Simulation summary

Crystal  Symmetry  Method  Result
LaNi2Ga5  Immm  PBEsol+DMFT  Sommerfeld constant 7.040 mJ/(mol K²)
CdInSbSe  R3m  r2SCAN+rVV10  C_V at 50 K 46.4 J/(mol K); C_V at 100 K 76.4 J/(mol K); C_V at 200 K 92.8 J/(mol K); C_V at 298 K 96.4 J/(mol K); C_V at 600 K 98.8 J/(mol K); C_V at 1000 K 99.6 J/(mol K)
ordered SrGa3.5Al0.5  P-4m2  r²SCAN  ΔE_hull 4 meV per atom; cohesive energy (E_coh) 3.17 eV/atom; N(E_F) 0.18 per eV per atom; Sommerfeld constant without mass enhancement 2.15 mJ/(mol K²); crystal density 5.47 g/cm^3
HfNi2Ga  Fm-3m  GGA-PBEsol  lowest ω_opt(Γ) (< 0 if imaginary) 118.8 cm-1; direction-averaged CLTE at 300 K 11.89 10⁻⁶/K; Grüneisen γ(300 K) 2.136; isobaric heat capacity at 300 K 99.48 J/(mol K); S_298.15 146.76 J/(mol K)